DFT results

r2SCAN+U gives MnNd2BaO5 in I4/mcm (remark: 4f moments left out) a magnetic moment of 0.00 μB per atom. DD-r2SCANH with spin-orbit coupling gives CuBC4N4 in P-43m a computed bandgap energy of 6.31 eV. r2SCAN+rVV10 gives PNH2F2 in P2_1/c a number of electrons in occupied 2p states per F atom of 5.5 and a F 2p-band center vs. VBM (occupied states) of -5.39 eV. r2SCAN predicts that V2WCr in Fm-3m has an optical dielectric constant (real part, 633 nm) of 4.3 and an ε2 at 633 nm of 29. r2SCAN+rVV10 predicts that Mo(100)/HfN(100) has a work of separation W_sep of 5.94 J m-2, a closest atomic contact across the interface of 2.18 angstrom and a junction contact potential of 1.68 eV. r2SCAN+rVV10 with HSE06 band edges predicts that a selenium-for-chlorine substitution (Se_Cl) in C13H11ClCuN3 in Cmc2_1 (remark: further charges may be stable) has a zero-phonon transition energy for hole capture by the q = -1 defect of 1.76 eV, a Franck–Condon shift for hole capture at charge -1 of 0.23 eV, an avg. phonon energy (h⁺ capture at q = -1) of 83 meV, a classical barrier for nonradiative hole capture in charge state -1 of 2.55 eV, a luminescence peak if a centre of charge -1 captures a hole radiatively of 1.53 eV and a luminescence band width at 300 K for capture of a hole by the defect with charge -1 of 0.34 eV. r2SCAN predicts that SrMg2As2O8 in P-1 has an average vibrational frequency of the strontium atoms of 125 cm-1, an average vibrational frequency of the magnesium atoms of 325 cm-1, an average vibrational frequency of the arsenic atoms of 333 cm-1 and an average vibrational frequency of the oxygen atoms of 466 cm-1. r2SCAN gives Ca3GeO in Pnma (at 600 K) a cubic anharmonic force as a percentage of the harmonic force at classical thermal displacements of 21, a % of heat-carrying phonon scattering from 4ph processes of 24 and a percentage of lattice thermal conductivity from wave-like tunnelling of 30. r2SCAN predicts that the (011) surface plane of IrRhMo2 in Pmm2 (terminated by Mo over Ir and, on the other side, terminated by Mo over Rh) has a mean E_surf of 3.11 J m-2 and an average isotropic surface stress (positive = tensile) of 1.2 N/m. HSE06 predicts that Cu on Ga's site next to Sn on Ga's site in zinc-blende GaAs in F-43m has a total spin moment for q = 0 of 1 μB and a total spin moment for q = -1 of 0 μB. r2SCAN predicts that Mg3Sc4Si2 in P2/m has a D_calc of 2.68 g/cm³, an energy above the lowest-energy combination of other phases of 128 meV per atom, a crystal binding energy relative to isolated atoms of 3.76 eV per atom and a total DOS at the Fermi energy of 0.49 per eV per atom. PBEsol gives AlPSSe3 in P1 a conduction-band effective mass of 0.58 m_0. r2SCAN + spin-orbit coupling predicts that U3SrCs4O12 in Im-3m has a VB spin splitting of 0.00 meV, a valence-band linear Rashba/Dresselhaus spin-splitting coefficient of 0.00 eV Å, a spin-splitting energy ΔE (CB) of 0.00 meV and a conduction band spin splitting parameter αc of 0.00 eV Å. PBEsol predicts that HgYCsBr6 in P312 (at 3 gigapascals) has a computed Eg^dir of 1.876 eV. r2SCAN gives AlPtCu2 in F-43m a copper 3d density of states at the Fermi energy per eV per copper atom of 0.11, a platinum 5d density of states at the Fermi energy per eV per platinum atom of 0.26 and an aluminum 3p density of states at the Fermi energy per eV per aluminum atom of 0.38. r2SCAN+rVV10 predicts that CuC6O4N8H4 in P-1 has an energy above the convex hull of 574 meV per atom, a crystal binding energy relative to isolated atoms of 4.69 eV per atom and a D_calc of 2.14 g/cm³.